* monoclinic CaLaFeTiO6 (Pc, monoclinic): r2SCAN+U electron effective mass along the b axis 2.5 m_e, electron effective mass along [001] 3.1 m_e, effective mass of electrons normal to the (100) plane 21 m_e
* La2NiO3F2 (Cccm): r2SCAN+U electron effective mass along the b axis 2.7 m_e, effective electron mass in the a direction 5.9 m_e, electron effective mass along [001] 12 m_e
* RbAlBr4 (Pnma): r2SCAN+rVV10 electron effective mass along the b axis 0.35 m_e, electron effective mass along [001] 0.38 m_e, effective electron mass in the a direction 0.41 m_e
* rhombohedral BiAuSe2 (R-3m, rhombohedral): r2SCAN+rVV10 m_e* in the ab plane 0.16 m_e, electron effective mass along [001] 3.4 m_e